DFT results

Calculations on Hg3ZnS3Se (Pm) with GGA-PBEsol yield a cell volume V (8 atoms) of 195.7 Å³. Calculations on 1T-ZrSe2 (P-3m1) with r²SCAN+rVV10 yield a cell volume V (Z = 1) of 76.86 Å³. Calculations on SeS (C2) with rev-vdW-DF2 yield a cell volume V of 212.1 Å³ and a number of formula units Z of 4. With PET-OMat-S (machine-learned potential), we obtain for BaHfPCl (R3m) a cell volume V (hexagonal axes, 12 atoms) of 305.1 Å³. Calculations on ZrNbTlC (P-6m2) with r2SCAN meta-GGA yield a cell volume V (8 atoms) of 137.2 Å³. With r2SCAN meta-GGA, we obtain for Sc3Hf4NbN8 (P4/mmm) a cell volume V of 181.4 Å³, a number of atoms in the cell of 16 and a volume per atom of 11.34 Å³. Calculations on ScC8N (Pmma) with r2SCAN meta-GGA yield a cell volume V of 221.8 Å³, a number of formula units Z of 2 and a volume per atom of 11.09 Å³. With optPBE-vdW, we obtain for C4H8N2Se4 (C2/m) a cell volume V of 581.7 Å³ and a number of formula units Z of 2. With r2SCAN meta-GGA, we obtain for UPtB4 (Cmmm) a cell volume V of 255.8 Å³ and a number of atoms in the cell of 24. Calculations on β-cristobalite SiO2 (Fd-3m) with GGA-PBE (remark: doubtful) yield a cell volume V (Z = 8) of 414.1 Å³. Calculations on ZnGa2AlAs4 (I-42m) with r2SCAN meta-GGA yield a cell volume V (16 atoms) of 362.4 Å³. Calculations on Na3Y2NpS6 (C2/m) with r2SCAN meta-GGA yield a cell volume V of 556.1 Å³ and a number of formula units Z of 2. With vdW-DF3-opt2, we obtain for Cr2N (P-31m) a cell volume V (9 atoms) of 85.41 Å³. Calculations on VRuO4 (Cmmm) with GGA-PBEsol yield a cell volume V of 119.0 Å³, a number of atoms in the cell of 12 and a volume per atom of 9.917 Å³. Calculations on C4H12I4N2 (P-1) with r²SCAN+SOC yield a cell volume V of 333.6 Å³ and a number of atoms in the cell of 22. With r2SCAN meta-GGA, we obtain for TaN (I4_1md) a cell volume V (Z = 4) of 86.58 Å³.